Simulation summary

InGaN2 (Pmc21), In vacancy | r2SCAN with HSE06 band edges | trap level Et − Ev (0/-1) 1.17 eV | trap depth Ec − Et (0/-1) 0.42 eV | trap level Et − Ev (-1/-2) 1.56 eV | trap depth Ec − Et (-1/-2) 0.02 eV
Hf–Si–N–O glass (18.2 at.% Hf, 18.2 at.% Si, 18.2 at.% N and 45.5 at.% O), Pb incorporated on the Hf site, ⟨…⟩ over sites | HSE06 (remark: this method failed its lab check in oxides; a learned potential made the glass; the carrier often lies away from the defect) | trap level Et − Ev (+1/0) 0.78 eV | trap depth Ec − Et (+1/0) 3.61 eV | trap level Et − Ev (+1/-1) 1.25 eV | trap depth Ec − Et (+1/-1) 3.14 eV | trap level Et − Ev (+1/-2) 1.27 eV | trap depth Ec − Et (+1/-2) 3.11 eV
tetragonal Ba3Sn2 (P4_32_12, no. 96), Ga incorporated on the Sn sublattice | DD-RSH-CAM | trap level Et − Ev (+1/0) 0.18 eV | trap depth Ec − Et (+1/0) 0.49 eV | trap level Et − Ev (0/-1) 0.31 eV | trap depth Ec − Et (0/-1) 0.36 eV
monoclinic HfO2 (P21/c), S on O's site next to W on Hf's site | PBE0 (remark: S_O–W_Hf(+8) may not be converged; S_O–W_Hf(+6) may not be converged; the host may rearrange around S_O–W_Hf(+6); the host may rearrange around S_O–W_Hf(+8); a level of S_O–W_Hf may be missing) | trap level Et − Ev (+8/+6) 1.04 eV
monoclinic Mg3Te2Se (Cc, no. 9), F incorporated on the Te sublattice, position 4a, x/a = 0.39, y/b = 0.08, z/c = 0.14 | r2SCAN+rVV10 with HSE06 band edges | trap level Et − Ev (+1/0) 2.39 eV | trap depth Ec − Et (+1/0) 0.82 eV | trap level Et − Ev (0/-1) 2.46 eV | trap depth Ec − Et (0/-1) 0.74 eV
rutile GeO2, Sb–vacancy defect pair (Sb_Ge–V_Ge) | HSE06 (remark: the host may rearrange around Sb_Ge–v_Ge(0)) | trap level Et − Ev (0/-2) 1.47 eV | trap depth Ec − Et (0/-2) 2.26 eV
γ-TeO2, F incorporated on the O sublattice, position 4a, x/a = 0.17, y/b = 0.25, z/c = 0.22 | HSE06 | trap level Et − Ev (+1/-1) 2.85 eV | trap depth Ec − Et (+1/-1) 1.40 eV
BaY2Te4 (Pnma), Zr on Y's site, site 4c at 0.08 0.25 0.9 | DD-RSH-CAM (remark: further charges may be stable) | trap level Et − Ev (+1/0) 1.23 eV | trap depth Ec − Et (+1/0) 0.36 eV